DFT results

| formula | symmetry | theory | result |
|---|---|---|---|
| YPdP | F-43m | TPSS | unit-cell volume (Z = 4) 243.4 Å³; volume per atom 20.29 Å³ |
| RbNbO3 | P4mm | r2SCAN+rVV10 | volume of the conventional unit cell (Z = 1) 67.80 Å³ |
| Nb8VRu4Sn | I4/mcm | PBE | cell volume 962.1 Å³; number of formula units Z 4; volume per atom 17.18 Å³ |
| orthorhombic hafnium niobium tantalum carbide HfNb2TaC4 | Pmm2 | OFR2 | unit-cell volume (Z = 1) 91.23 Å³ |